## MnZnTe2 (P-4m2)
r2SCAN+rVV10 and PBEsol+U results
elastic stiffness constant C11: 72.7 GPa
elastic stiffness constant C12: 25.5 GPa
elastic stiffness constant C13: 40.0 GPa
elastic stiffness constant C33: 65.1 GPa
elastic stiffness constant C44: 21.9 GPa
elastic stiffness constant C66: 11.0 GPa

## Co5Si (Cmmm)
DFT-r2SCAN results
elastic stiffness constant C11: 280 GPa
elastic stiffness constant C12: 170 GPa
elastic stiffness constant C13: 168 GPa
elastic stiffness constant C22: 384 GPa
elastic stiffness constant C23: 78.7 GPa
elastic stiffness constant C33: 394 GPa